Computed values

Ba₄GeAs₄ (space group P4̄3n) by hybrid DFT (HSE06) => total magnetic moment 0.00 μB/formula unit
Sr8Bi5I (space group I-4) by DFT (r2SCAN) => total magnetic moment 0.00 μB/formula unit
Ca₅Ga₂N₄ (space group Cmce) by DFT (r2SCAN) (remark: the magnetic order is undecided) => total magnetic moment 0.69 μB/formula unit
TiRh (space group Pnma) by DFT (r2SCAN) => total magnetic moment 0.00 μB/formula unit
HfTa2Nb5 (space group R3m) by DFT (r2SCAN) => total magnetic moment 0.00 μB/formula unit
PdTiO₄ (space group Cmmm) by hybrid DFT (HSE06) => total magnetic moment 0.00 μB/formula unit
hexagonal BaCoO₃ by LAK => total magnetic moment 1.0 μB/formula unit
Be12Si8BAsO24 (space group P-43m) by DFT (r2SCAN) => total magnetic moment 0.00 μB/formula unit